{"compound": "copper gold germanide (Cu₆AuGe)", "space_group": "P-6m2", "method": "r2SCAN meta-GGA", "magnetic moment [μB per atom]": 0.00}
{"compound": "palladium gold oxide (PdAuO₂)", "space_group": "C2/m", "method": "r2SCAN meta-GGA", "C11 [GPa]": 286, "C12 [GPa]": 114, "C13 [GPa]": 106, "C22 [GPa]": 209, "C23 [GPa]": 70.7, "C33 [GPa]": 139}
{"compound": "molybdenum chromium boride (Mo₂Cr₃B₂)", "space_group": "C2/m", "method": "r2SCAN meta-GGA", "Mo 4d electron count per atom (filled states)": 5.1, "centroid of the occupied Mo 4d PDOS (EF = 0) [eV]": -3.28, "Cr 3d electron count per atom (filled states)": 5.1, "centroid of the occupied Cr 3d PDOS (EF = 0) [eV]": -2.61, "B 2p electron count per atom (filled states)": 2.5, "centroid of the occupied B 2p PDOS (EF = 0) [eV]": -4.59}
{"compound": "scandium bismuth antimonide (Sc₂BiSb)", "space_group": "P6₃/mmc", "method": "r2SCAN+rVV10", "CIELAB lightness L*": 74, "color coordinate a*": -3, "CIELAB b*": 0.00, "chroma C*": 3}
{"compound": "nickel cobalt oxide (Ni₃CoO₆)", "space_group": "R-3", "system": "(10-14)-oriented surface", "method": "r2SCAN meta-GGA", "surface energy σ [J/m²]": 1.27}
{"compound": "C₁₂H₁₆Cu₃N₁₆O₂", "space_group": "C2/m", "method": "r2SCAN+rVV10 shifted to the HSE06 gap", "calculated optical absorption onset relative to Eg [eV]": 0.01, "energy at which direct absorption first reaches 10 per micrometre [eV]": 2.55, "absorption coefficient at 589 nm from direct transitions [per μm]": 0.00, "ideal PCE at 0.5 μm absorber thickness (direct transitions only) [%]": 7.5}
{"compound": "CoTeS", "space_group": "P3m1", "method": "r2SCAN+rVV10", "G [GPa]": 22.8, "Young's modulus E [GPa]": 60.4, "Poisson's ratio": 0.32, "density [g cm⁻³]": 6.47, "bulk modulus [GPa]": 46.4, "AU": 3.0}
{"compound": "beta-CoSn₃", "method": "r2SCAN meta-GGA", "maximum magnetic moment on an individual atom [μ_B]": 0.99, "volume magnetization μ0M [T]": 0.00, "magnitude of the spin polarisation of the Fermi-level density of states [%]": 0.00, "energy gain of the FM state over the most stable alternative spin configuration [meV per magnetic atom]": -30}
{"compound": "Mg₂Rh₃Al intermetallic", "space_group": "Cmmm", "method": "r2SCAN meta-GGA", "bulk modulus B [GPa]": 152}
{"compound": "bodieite (Bi₂(SO₄)(TeO₃)₂)", "system": "O vacancy, site 8f at 0.08 0.01 0.3, in the growth that favours it most", "method": "r2SCAN with HSE06 band edges", "remark": "further charges may be stable; From another starting structure this defect rearranged the whole cell, so a lower form exists, its energies are upper limits, and its levels may be wrong", "defect formation energy with EF halfway between the VBM and CBM [eV]": 1.05}
{"compound": "Cs3VTe3S", "space_group": "Pnma", "method": "r2SCAN+rVV10", "cell volume per atom [Å³ per atom]": 41.0}
{"compound": "ordered Hf₀.₅Ti₀.₅CuSi₂", "space_group": "P4mm", "method": "r2SCAN meta-GGA", "CIELAB lightness L*": 77, "color coordinate a*": 5, "CIELAB b*": 1, "chroma C*": 5}